formula & symmetry & system & theory & refractive index n of the film at 365 nm & imaginary refractive index k of the film at 365 nm \\
\hline
LiCaTiTaO6 & P42/n & gap: G0W0, wavelength: 365, pitch: 164, height: 292 & r²SCAN with the gap of G0W0@r²SCAN, with independent particles & 2.35 & 0.00 \\
Al4 La1 Sb5 & P3m1 & gap: HSE06, wavelength: 365, period: 100, width: 30, height: 150 & r²SCAN, with independent particles & 4.17 & 1.79 \\